FeIrP (F-43m)
functional: r²SCAN
nearest neighbours (Fe–P): 2.35 Å
nearest neighbours (Ir–P): 2.35 Å

C13H13NO5 (Pc)
functional: r2SCAN+rVV10
field gradient Vzz (N): -2.76 ×10²¹ V/m²
field gradient's asymmetry (N): 0.10
quadrupole coupling size (N): 1.36 MHz
highest NQR line (N): 1.06 MHz

PbSi3CGe3 (Pmm2), biaxial ε_∥ = +3.6%, (100) plane
functional: PET-MAD-S 1.6 (machine-learned potential)
energy relative to the unstrained cell: 26.58 meV/atom
mean in-plane stress, positive in tension: 5.567 GPa

NaCuMgF6 (P312)
functional: r²SCAN
net magnetic moment: 0.00 μB/atom

Co8N (Fm-3m), applied [001]–[110] shear of +1.5%
functional: SevenNet-0 (machine-learned potential)
lowest optical phonon at the zone centre (negative if imaginary): 116.2 cm⁻¹

Ba2NiReO6 (Fm-3m)
functional: r2SCAN+U
field gradient Vzz (Ba): 0.00 ×10²¹ V/m²
field gradient Vzz (Ni): 0.00 ×10²¹ V/m²
field gradient Vzz (Re): 0.00 ×10²¹ V/m²
field gradient Vzz (O): 5.10 ×10²¹ V/m²
field gradient's asymmetry (O): 0.00
quadrupole coupling size (O): 3.16 MHz

Pt2Ag5Au5 (Pmmm), [010] axis strained uniaxially by +2%
functional: revTPSS
density of states within about 0.4 eV of the Fermi level: 0.374 states/eV per atom

HfFe6Ge4Si2 (P6/mmm)
functional: HSE
computed band gap: 0.00 eV

Ga4PNAs2 (Pm)
functional: GAM
volume: 20.3 Å³/atom

Sr2NpO5(OH) (P1)
functional: r²SCAN
nearest neighbours (O–H): 0.98 Å
nearest neighbours (Np–O): 1.91 Å
nearest neighbours (Sr–O): 2.47 Å

amorphous Al0.86Nb0.09W0.05O1.665
functional: r2SCAN with HSE06's shift
remark: a learned potential made the glass
computed Tauc gap: 4.409 eV
refractive index at 633 nm: 1.782

HfCuPd3Zn (R3m)
functional: HSE03+SOC
volume: 15.8 Å³/atom